First-principles data

TiWO4 [C2/m]; PBEsol; unit cell volume (Z = 4) 254.9 Å³; volume per atom 10.62 Å³
ordered Ga0.5Al0.5Sb0.75As0.25 [P-4m2]; r2SCAN+rVV10; unit cell volume 216.9 Å³; number of atoms in the cell 8
Ta2ZrC2Si [I4mm]; r²SCAN; unit cell volume 171.8 Å³; number of formula units Z 2
Ge3Si [Cm]; Tersoff (force field); unit cell volume (24 atoms) 526.5 Å³; volume per atom 21.94 Å³
ordered FeSn0.5Ge0.5 [Immm]; LDA; unit cell volume (8 atoms) 103.0 Å³
HfZrS4 [C2/m]; PET-OMat-S+D3(BJ) (machine-learned potential); unit cell volume 259.9 Å³; number of formula units Z 2; volume per atom 21.66 Å³
In3BP2As2 [Pmm2]; GFN1-xTB (tight binding); unit cell volume 181.9 Å³; number of atoms in the cell 8
LaRh2Si2 [I4/mmm]; r²SCAN; unit cell volume (Z = 2) 176.2 Å³; volume per atom 17.62 Å³
kesterite-type Cu2ZnGeS4; MS2; unit cell volume (Z = 2) 295.7 Å³
MnFeNi2 [P4/mmm]; r²SCAN; unit cell volume (Z = 1) 47.16 Å³
Nb3Cd [Pm-3n]; MACE-MPA-0 (machine-learned potential); unit cell volume (Z = 2) 148.2 Å³; volume per atom 18.53 Å³
GaMoSbSe5 [P-1]; r2SCAN+rVV10; unit cell volume 1571 Å³; number of atoms in the cell 64
Ba2MgTeO6 [Fm-3m]; r²SCAN; unit cell volume (Z = 4) 538.8 Å³
Sc8CuRuRh2 [I4/mmm]; PBEsol; unit cell volume 461.2 Å³; number of atoms in the cell 24
Cd2TaNbO7 [Cm]; r²SCAN; unit cell volume (22 atoms) 341.8 Å³
CrMn2Ni [Fm-3m]; PBEsol (remark: doubtful); unit cell volume 179.9 Å³; number of formula units Z 4; volume per atom 11.24 Å³
Ag3SiP7 [P21/m]; r²SCAN; unit cell volume (Z = 2) 411.3 Å³; volume per atom 18.69 Å³
NiAs-type AlAs; GFN1-xTB (tight binding) (remark: doubtful: it relaxed to a cell whose proportions differ from the given one's by over 8%); unit cell volume 67.00 Å³; number of formula units Z 2
Sc3CuGa2AlGe2 [Amm2]; r²SCAN; unit cell volume (Z = 2) 308.2 Å³
WMo2Pt6 [C2/m]; PET-OMat-S (machine-learned potential); unit cell volume (18 atoms) 277.1 Å³
hexagonal close-packed Mo; r²SCAN; unit cell volume (2 atoms) 32.06 Å³
Nb3WCo12 [P4/mmm]; PBE; unit cell volume (16 atoms) 189.7 Å³
Co2RhNi3Mg6 [Immm]; r²SCAN; unit cell volume (Z = 2) 329.3 Å³; volume per atom 13.72 Å³
Mg4HfSnO8 [F-43m]; BLYP; unit cell volume (56 atoms) 670.3 Å³; volume per atom 11.97 Å³
Ta2Si3C3Sn2 [R3m]; LDA; unit cell volume (hexagonal axes, 30 atoms) 445.2 Å³; volume per atom 14.84 Å³
Na-ordered γ-NaCo2O4; r2SCAN+rVV10; unit cell volume (28 atoms) 294.3 Å³
BaGe2 [P-3m1]; MACE-MPA-0 (machine-learned potential); unit cell volume (Z = 1) 86.09 Å³; volume per atom 28.70 Å³
PbSTe [P6_3mc]; LDA; unit cell volume 155.1 Å³; number of atoms in the cell 6; volume per atom 25.86 Å³
Ti4MnMoNi2 [P4/mmm]; SevenNet-l3i5 (machine-learned potential); unit cell volume 112.9 Å³; number of formula units Z 1
Ta3NbCo4Si4 [P-43m]; SevenNet-0 (machine-learned potential); unit cell volume 178.8 Å³; number of atoms in the cell 12; volume per atom 14.90 Å³
IrRu3 [Pm-3m]; r²SCAN; unit cell volume (4 atoms) 54.79 Å³
NbPdGa [I4mm]; r2SCAN+SOC; unit cell volume (6 atoms) 93.01 Å³